Calculated properties

Task: estimate the r2SCAN+rVV10 result for rubidium protactinium neptunium sulfide (Rb3PaNp3S8) (R-3m).
Answer: energy above hull 12 meV/atom, cohesive energy 5.17 eV/atom, density 5.32 g/cm³ and formation energy with spin-orbit coupling -1.855 eV/atom

Q: What does r2SCAN+U give for cesium copper vanadium fluoride (Cs2Cu3VF12) (Cm)?
A: The energy above hull is 0.0 meV/atom and the density is 4.30 g/cm³.

Q: What does r2SCAN+rVV10 give for Na3Tm2BiTe6 (C2/m) (remark: 4f levels left out)?
A: The energy above hull is 5 meV/atom, the density is 6.17 g/cm³ and the formation energy with spin-orbit coupling is -1.209 eV/atom.

Task: estimate the DFT-r2SCAN result for Fr2CdSn intermetallic (Cmcm).
Answer: energy above hull 0.0 meV/atom, density 5.75 g/cm³ and formation energy with spin-orbit coupling -0.255 eV/atom

Q: What does r2SCAN+rVV10 give for C13HF9N2 (P-1)?
A: The energy above hull is 326 meV/atom, the cohesive energy is 5.43 eV/atom and the density is 2.13 g/cm³.

Task: estimate the r2SCAN+U result for cesium thallium nickel fluoride (Cs3TlNi2F9) (P-3m1).
Answer: energy above hull 57 meV/atom, density 6.01 g/cm³ and formation energy with spin-orbit coupling -2.501 eV/atom

Q: What does r2SCAN+U give for potassium nickel fluoride (K4NiF6) (R-3c)?
A: The energy above hull is 11 meV/atom and the density is 3.05 g/cm³.

Task: estimate the DFT-r2SCAN result for Mg2O7Te2 (Cm).
Answer: energy above hull 59 meV/atom, cohesive energy 4.32 eV/atom, density 4.76 g/cm³ and formation energy with spin-orbit coupling -1.777 eV/atom

Q: What does DFT-r2SCAN give for NaCmTiO4 (P4/nmm)?
A: The energy above hull is 6 meV/atom, the cohesive energy is 6.14 eV/atom, the density is 7.08 g/cm³, the net moment is 0.00 μB per formula unit and the formation energy with spin-orbit coupling is -3.140 eV/atom.

Task: estimate the DFT-r2SCAN result for aluminum oxide (Al2O3) (P2/c).
Answer: energy above hull 44 meV/atom, cohesive energy 6.41 eV/atom and density 3.68 g/cm³
When Al2O3 (corundum, R-3c) is measured, the density is 4 g/cm³ (ruby). When Al2O3 (rhombohedral, R-3c) is measured, the cohesive energy is 6.38 eV per atom (atomization enthalpy at 298 K, thermochemical cycle).

Q: What does r2SCAN+rVV10 give for bismuth indium bromide (BiInBr4) (C2/c)?
A: The energy above hull is 100 meV/atom, the cohesive energy is 2.61 eV/atom, the density is 4.90 g/cm³ and the formation energy with spin-orbit coupling is -0.690 eV/atom.

Task: estimate the r2SCAN+rVV10 result for KHgI3·H2O (Pna21).
Answer: energy above hull 0.0 meV/atom, cohesive energy 2.65 eV/atom, density 4.71 g/cm³ and formation energy with spin-orbit coupling -0.952 eV/atom

Q: What does DFT-r2SCAN give for cesium thorium molybdenum oxide (Cs2ThMo3O12) (Pnnm)?
A: The energy above hull is 0.0 meV/atom, the cohesive energy is 5.81 eV/atom, the density is 4.65 g/cm³ and the formation energy with spin-orbit coupling is -2.569 eV/atom.
In the lab, it shows a density of 4.727 g/cm³ (single crystal, X-ray density, X-ray structure determination).

Q: What does DFT-r2SCAN give for FrHS2O7 (P-1)?
A: The energy above hull is 0.0 meV/atom, the density is 3.60 g/cm³ and the formation energy with spin-orbit coupling is -1.505 eV/atom.

Task: estimate the DFT-r2SCAN result for potassium lithium titanium sulfide (KLiTiS3) (C2/c).
Answer: energy above hull 0.0 meV/atom, cohesive energy 4.24 eV/atom and density 2.38 g/cm³

Q: What does DFT-r2SCAN give for FHSr (P4/nmm)?
A: The energy above hull is 15 meV/atom, the cohesive energy is 4.11 eV/atom and the density is 3.62 g/cm³.

Task: estimate the r2SCAN+U+rVV10 result for BaCl8Ge2Mn (P-1).
Answer: energy above hull 58 meV/atom and density 3.18 g/cm³

Q: What does r2SCAN+U give for MnO8P2 (C2/c)?
A: The energy above hull is 128 meV/atom and the density is 2.98 g/cm³.

Task: estimate the r2SCAN+rVV10 result for C15H14O5 (P-1).
Answer: energy above hull 236 meV/atom, cohesive energy 5.06 eV/atom and density 1.48 g/cm³

Task: estimate the DFT-r2SCAN result for silver bismuth fluoride (Ag5BiF8) (I-4).
Answer: energy above hull 1 meV/atom, cohesive energy 3.27 eV/atom, density 7.62 g/cm³ and formation energy with spin-orbit coupling -1.530 eV/atom

Q: What does r2SCAN+rVV10 give for C3Cl4S2 (P21/c)?
A: The energy above hull is 134 meV/atom, the cohesive energy is 3.91 eV/atom and the density is 2.06 g/cm³.

Q: What does r2SCAN+rVV10 give for Br8OPa2 (Immm)?
A: The energy above hull is 78 meV/atom, the cohesive energy is 4.39 eV/atom, the density is 4.55 g/cm³ and the formation energy with spin-orbit coupling is -1.821 eV/atom.

Q: What does r2SCAN+rVV10 give for cesium sodium magnesium hydride (Cs2NaMg2H7) (I4/mmm)?
A: The energy above hull is 39 meV/atom, the cohesive energy is 2.21 eV/atom and the density is 3.08 g/cm³.

Q: What does r2SCAN+rVV10 give for rubidium thallium plutonium selenide (Rb3TlPu2Se6) (C2/m)?
A: The energy above hull is 29 meV/atom, the cohesive energy is 3.83 eV/atom, the density is 6.14 g/cm³ and the formation energy with spin-orbit coupling is -1.457 eV/atom.